crystal & space group & functional & remark & result \\
\hline
Ti2GeSSe5 & P3m1 & r2SCAN+rVV10 & - & unit cell volume (Z = 1) 196.1 Å³ \\
vacancy-ordered double perovskite Rb2SnCl6 & Fm-3m & PET-OMat-S (machine-learned potential) & - & unit cell volume (36 atoms) 1141 Å³ \\
Pd$_{2}$PtCo$_{3}$O$_{6}$ & No. 12 & GGA-PBE & - & conventional cell volume 252.7 Å³; number of formula units Z 2 \\
BaAuZn$_{2}$Sn & No. 107 & GGA-PBEsol & - & volume of the unit cell (10 atoms) 233.4 Å³ \\
NdSF & No. 129 & CHGNet 0.3.0 (machine-learned potential) & - & volume of the conventional unit cell (6 atoms) 109.3 Å³ \\
1T-hafnium(IV) selenide & No. 164 & LDA & - & cell volume 69.49 Å³; number of formula units Z 1 \\
MoCl$_{3}$ (molybdenum(III) chloride) & No. 163 & r2SCAN+U+rVV10 & - & volume of the unit cell (16 atoms) 388.2 Å³ \\
Ag$_{2}$HgSnSTe$_{3}$ & No. 8 & SG4 & - & unit cell volume 482.8 Å³; number of formula units Z 2; volume per atom 30.18 Å³ \\
CuFe$_{2}$VS$_{4}$ & No. 111 & r²SCAN & - & unit cell volume 157.8 Å³; number of formula units Z 1; volume per atom 19.72 Å³ \\
BiAsS4 & I-4 & LDA & - & conventional cell volume (12 atoms) 275.8 Å³; volume per atom 22.99 Å³ \\
ScSb$_{2}$ & No. 129 & HSEsol & - & unit cell volume 143.1 Å³; number of formula units Z 2 \\
TaNbS4 & Pm & optB86b-vdW & - & unit cell volume 116.2 Å³; number of formula units Z 1 \\
CoNiSi2 & Pmn21 & MACE-MPA-0 (machine-learned potential) & - & volume of the conventional unit cell (Z = 2) 94.49 Å³ \\
Ta$_{2}$VFe$_{3}$ & No. 166 & GGA-PBEsol & - & unit cell volume (hexagonal axes) 231.9 Å³; number of formula units Z 3 \\
MnCr2TeO8 & Cmmm & GGA-PBEsol & not the ground state & volume of the conventional unit cell (24 atoms) 241.3 Å³ \\
NaTlIBr & No. 160 & r2SCAN+rVV10 & - & cell volume (hexagonal axes) 403.8 Å³; number of formula units Z 3 \\
Sr$_{2}$ZnPtO$_{6}$ & No. 12 & r²SCAN & - & cell volume V 248.2 Å³; number of atoms in the cell 20 \\
La$_{6}$BiAsO$_{12}$ & No. 148 & GGA-PBEsol & - & conventional cell volume (hexagonal axes) 1019 Å³; number of formula units Z 3 \\
Cs$_{4}$BeP$_{2}$ & No. 166 & PET-OMAD-S (machine-learned potential) & - & unit cell volume (hexagonal axes) 809.4 Å³; number of atoms in the cell 21; volume per atom 38.54 Å³ \\
MoP$_{2}$O$_{8}$ & No. 5 & r2SCANh & - & unit cell volume (Z = 2) 276.3 Å³ \\
Hf2Te5Se & Pm & HSE06+D3(BJ) & - & volume of the conventional unit cell 205.8 Å³; number of formula units Z 1 \\
ordered Sc$_{2}$LiAl$_{1.5}$Ga$_{0.5}$ & No. 38 & r2SCAN+rVV10 & - & unit cell volume 397.1 Å³; number of atoms in the cell 20; volume per atom 19.85 Å³ \\
FeNi$_{2}$ & No. 164 & MACE-MPA-0 (machine-learned potential) & - & unit cell volume (Z = 1) 33.84 Å³ \\
InAl2Sb3 & Cmc21 & r²SCAN & - & conventional cell volume 748.8 Å³; number of formula units Z 4 \\
Lu$_{2}$O$_{3}$ (lutetium(III) oxide) & No. 63 & MACE-MPA-0 (machine-learned potential) & - & unit cell volume (20 atoms) 250.5 Å³ \\
zircon-type YAsO4 & I41/amd & r²SCAN & - & cell volume V 314.9 Å³; number of atoms in the cell 24; volume per atom 13.12 Å³ \\
α-chromium metal & - & rev-vdW-DF2 & - & unit cell volume 22.45 Å³; number of atoms in the cell 2 \\
Li2CuW2O8 & P-1 & r²SCAN & - & unit cell volume 138.8 Å³; number of atoms in the cell 13; volume per atom 10.68 Å³ \\
Cu$_{6}$Au$_{2}$Al & No. 12 & r²SCAN & - & volume of the unit cell 243.0 Å³; number of atoms in the cell 18 \\
Sc$_{2}$Ni$_{3}$Si & No. 194 & r²SCAN & - & volume of the unit cell (Z = 2) 163.1 Å³ \\
Mg2CuScS4 & Amm2 & GGA-PBEsol & - & conventional cell volume 343.7 Å³; number of atoms in the cell 16 \\
Li2FeBr5 & Cm & GGA-PBEsol & - & cell volume 423.8 Å³; number of formula units Z 2; volume per atom 26.49 Å³ \\